Simulation summary

ZnTi2Sn2O7 (space group C2/c) was studied in r2SCAN+rVV10, where its hole DOS mass mdh equals 2.7 m0, its effective density of states in the valence band at room temperature equals 1.1e+20 cm^-3 and its energy offset between the first and second valence bands equals 0.17 eV.
Within DFT-PBEsol, the (210) surface of La3MgN (space group Pm-3m) is found to have a surface formation energy of 0.96 J m⁻².
Within r2SCAN with HSE06 band edges, N on O's site in celestine (SrSO4) (space group Pnma) (site 8d at 0.08 0.02 0.81, in the growth that favours it most) is found to have a charge-state +3 formation energy (EF at the VB maximum) of 1.21 eV, a charge-state +2 formation energy (EF at the VB maximum) of 0.69 eV, a charge-state +1 formation energy (EF at the VB maximum) of 2.03 eV, a charge-state 0 formation energy (EF at the VB maximum) of 3.62 eV and a charge-state -1 formation energy (EF at the VB maximum) of 6.34 eV.
Within DFT (r2SCAN), NaRhBi (space group P4/nmm) is found to have a calculated electronic band gap of 0.00 eV.
tetragonal RuRh₈ (space group No. 139) was studied in DFT (r2SCAN), where its Vzz(Ru) equals -0.27 ×10²¹ V/m², its EFG asymmetry parameter η at the Ru site equals 0.00, its absolute value of eQV_zz/h at the ruthenium nucleus equals 3.01 MHz and its highest NQR transition frequency for Ru equals 0.902 MHz.
Within DFT (r2SCAN), monoclinic W₃Al₄Ge₂ (space group No. 5) is found to have an intensity reflection coefficient at 450 nm of 42 %, an intensity reflection coefficient at 550 nm of 44 %, an intensity reflection coefficient at 633 nm of 46 % and an intensity reflection coefficient at 650 nm of 45 %.
Within r2SCAN+U, CaMnSi2O6 (space group C2/c) is found to have an absolute value of eQV_zz/h at the manganese nucleus of 11.7 MHz, a highest NQR transition frequency for Mn of 3.50 MHz, a Vzz(Si) of -4.56 ×10²¹ V/m² and an EFG asymmetry parameter η at the Si site of 0.49.
Within DFT (r2SCAN), a v_Ca⁰ center in cubic CaAu₅ (space group No. 216) (Ca-rich) is found to have a formation energy of 3.40 eV.
Within DFT (r2SCAN), Mg2TiO4 (space group P4122) (at 600 K) is found to have a lattice thermal conductivity of 6.2 W m⁻¹ K⁻¹, a kL (no isotope scattering) of 6.2 W m⁻¹ K⁻¹, a κL at 100 nm grain size of 4.4 W m⁻¹ K⁻¹, a phonon thermal diffusivity Dph of 1.7 mm²/s, a CV of 3.54 MJ/(m³ K) and a specific-heat-weighted anharmonic phonon linewidth in percent of frequency of 4.0.
Within DFT (r2SCAN), tetragonal YAu₂Si₂ (space group No. 139) is found to have an absorptive part ε2 of the interband dielectric function averaged from 800 to 2500 nm of 24.
Within DFT (r2SCAN), SrGeIrO6 (space group P-31c) is found to have an absolute value of eQV_zz/h at the germanium nucleus of 7.44 MHz, a highest NQR transition frequency for Ge of 1.24 MHz, a Vzz(O) of 6.99 ×10²¹ V/m², an EFG asymmetry parameter η at the O site of 0.53, an absolute value of eQV_zz/h at the oxygen nucleus of 4.33 MHz and a highest NQR transition frequency for O of 1.24 MHz.
the Ir (111)–Sr-terminated orthorhombic perovskite-structured SrHfO₃ (101) interface was studied in r2SCAN+rVV10 (remark: this method failed a lab check: a work of adhesion's change between two substrates), where its work of separation W_sep equals 1.02 J m⁻², its metal–substrate work of adhesion Wa (not exceeding 2σ_metal) equals 1.02 J m⁻² and its Young–Dupré contact angle equals 130 deg.
Within DFT (r2SCAN), orthorhombic CoZn₂ (space group No. 63) is found to have a plasma frequency of 2.81 eV, a √⟨v_F²⟩ of 3.94 ×10⁵ m/s, a ρλ of 27.3 ×10⁻¹⁶ Ω m², a smallest principal plasma frequency of 2.14 eV, a plasma frequency along the direction where it is highest of 3.37 eV and a product of resistivity and electron mean free path along the most favourable axis of 20.0 ×10⁻¹⁶ Ω m².
Within r2SCAN with HSE06 band edges, a Cl_O center in zircon-type calcium chromate (in the growth that favours it most) is found to have a charge-state +1 formation energy (EF at the VB maximum) of -0.23 eV, a charge-state 0 formation energy (EF at the VB maximum) of 2.07 eV and a charge-state -1 formation energy (EF at the VB maximum) of 6.03 eV.
HfNi6Ge6 (space group P6/mmm) (+1.5% biaxial strain in the (0001) plane, other dimensions held) was studied in MACE-MPA-0 (machine-learned potential), where its E(ε) − E(0) equals 6.131 meV per atom and its mean in-plane normal stress in the tension-positive convention equals 4.562 GPa.
monoclinic Tl₂OsBr₂Cl₄ (space group No. 12) was studied in r2SCAN+rVV10, where its Vzz(Tl) equals 3.88 ×10²¹ V/m², its EFG asymmetry parameter η at the Tl site equals 0.69, its Vzz(Br) equals 32.7 ×10²¹ V/m², its EFG asymmetry parameter η at the Br site equals 0.23, its absolute value of eQV_zz/h at the bromine nucleus equals 244 MHz and its highest NQR transition frequency for Br equals 123 MHz.